amorphous 40.8B2O3-40TiO2-19.2Al2O3 (mol%) by r2SCAN+rVV10 (remark: a learned potential made the glass) -> Cahill-Pohl minimum thermal conductivity at 300 K 1.2 W/(m K), Cahill-Pohl minimum thermal conductivity at high temperature 1.4 W/(m K), longitudinal speed of sound 6.08 km/s, transverse speed of sound 3.34 km/s
amorphous Ge38As19Se43 by r2SCAN+rVV10 (remark: a learned potential made the glass; its conductivities tend to be high) -> Cahill-Pohl minimum thermal conductivity at 300 K 0.36 W/(m K), Cahill-Pohl minimum thermal conductivity at high temperature 0.37 W/(m K), longitudinal speed of sound 2.81 km/s, transverse speed of sound 1.57 km/s